First-principles data

formula	symmetry	theory	result	experimental value
Hf2NbAlC4	Pmmm	PBEsol	lowest zone-center optical phonon frequency (negative if imaginary) 67.41 1/cm; mean coefficient of linear thermal expansion at room temperature 7.759 ×10⁻⁶ K⁻¹; Gruneisen gamma at room temperature 2.096; Cp at room temperature 152.64 J/(mol K); entropy at 298.15 K 149.20 J/(mol K)	-
NiAs-type BaO	-	PET-OMAD-S (machine-learned potential)	lowest zone-center optical phonon frequency (negative if imaginary) 81.20 1/cm; mean coefficient of linear thermal expansion at room temperature 16.64 ×10⁻⁶ K⁻¹; linear thermal expansion coefficient perpendicular to the c axis at room temperature 17.53 ×10⁻⁶ K⁻¹; αc at room temperature 14.85 ×10⁻⁶ K⁻¹; Gruneisen gamma at room temperature 1.852; Cp at room temperature 47.86 J/(mol K)	BaO (B1, Fm-3m): linear thermal expansion coefficient = 17.8 10⁻⁶/K (293 to 1148 K); BaO (Fm-3m): heat capacity = 11.34 cal/(mol K) (298 K); BaO (cubic, Fm-3m): linear thermal expansion coefficient = 17.8 10⁻⁶/K; BaO (rock salt, Fm-3m): Grüneisen parameter = 1.598 (296 K)